[DFT-r2SCAN] CGe2Sc4 [I4/mmm]: minimum scandium–carbon bond distance d_min = 2.16 Å, minimum scandium–germanium bond distance d_min = 2.79 Å
[r2SCAN+rVV10] C18H10Cl4N2 [P-1]: minimum carbon–hydrogen bond distance d_min = 1.08 Å, minimum carbon–nitrogen bond distance d_min = 1.31 Å, nearest-neighbour spacing d(C–C) = 1.37 Å, minimum carbon–chlorine bond distance d_min = 1.71 Å
[r2SCAN+U] BaLaTi2O6 [P4/mmm]: minimum titanium–oxygen bond distance d_min = 1.96 Å, minimum lanthanum–oxygen bond distance d_min = 2.71 Å, minimum barium–oxygen bond distance d_min = 2.81 Å
[DFT-r2SCAN] La2Ru5Si4 [Fmmm]: minimum ruthenium–silicon bond distance d_min = 2.31 Å, nearest-neighbour spacing d(La–La) = 3.32 Å
[DFT-r2SCAN] SrLaMg2 [P4/mmm]: minimum lanthanum–magnesium bond distance d_min = 3.45 Å, minimum strontium–magnesium bond distance d_min = 3.65 Å
[DFT-r2SCAN] Al2Ni4YZn [R-3m]: minimum nickel–zinc bond distance d_min = 2.32 Å, minimum nickel–aluminum bond distance d_min = 2.39 Å, minimum yttrium–nickel bond distance d_min = 2.90 Å
[r2SCAN+rVV10] ordered LaGa0.5Al0.5Br [P3m1]: minimum gallium–aluminum bond distance d_min = 2.54 Å, minimum lanthanum–bromine bond distance d_min = 3.08 Å
[DFT-r2SCAN] CaGaLa [Cmcm]: nearest-neighbour spacing d(Ga–Ga) = 2.63 Å, minimum calcium–gallium bond distance d_min = 3.21 Å, minimum lanthanum–gallium bond distance d_min = 3.23 Å
[DFT-r2SCAN] Be2H8MgSr [P-3]: minimum beryllium–hydrogen bond distance d_min = 1.42 Å, minimum magnesium–hydrogen bond distance d_min = 1.91 Å, minimum strontium–hydrogen bond distance d_min = 2.62 Å
[DFT-r2SCAN] BaC2O4 [P-1]: minimum carbon–oxygen bond distance d_min = 1.25 Å, minimum barium–oxygen bond distance d_min = 2.74 Å
[DFT-r2SCAN] C4O12PbSr3 [R32]: minimum carbon–oxygen bond distance d_min = 1.28 Å, minimum strontium–oxygen bond distance d_min = 2.49 Å, minimum lead–oxygen bond distance d_min = 2.61 Å
[DFT-r2SCAN] AsCu2LiSe4 [I-42m]: minimum arsenic–selenium bond distance d_min = 2.39 Å, minimum copper–selenium bond distance d_min = 2.39 Å, minimum lithium–selenium bond distance d_min = 2.57 Å
[r2SCAN+rVV10] C10H8N2O4S [P-1]: minimum carbon–hydrogen bond distance d_min = 1.08 Å, minimum hydrogen–nitrogen bond distance d_min = 1.09 Å, minimum oxygen–nitrogen bond distance d_min = 1.23 Å, minimum carbon–oxygen bond distance d_min = 1.24 Å, nearest-neighbour spacing d(C–C) = 1.38 Å, minimum carbon–sulfur bond distance d_min = 1.71 Å
[r2SCAN+rVV10] Ba2CuF2Te2 [P-4m2]: minimum copper–tellurium bond distance d_min = 2.58 Å, minimum barium–fluorine bond distance d_min = 2.66 Å
[DFT-r2SCAN] Mg2AgGa7 [P-4m2]: nearest-neighbour spacing d(Ga–Ga) = 2.42 Å, minimum silver–gallium bond distance d_min = 2.62 Å, minimum magnesium–gallium bond distance d_min = 3.03 Å
[DFT-r2SCAN] Mg4Ni2Sn5 [P2/m]: minimum nickel–tin bond distance d_min = 2.61 Å, minimum magnesium–nickel bond distance d_min = 2.64 Å, nearest-neighbour spacing d(Sn–Sn) = 3.07 Å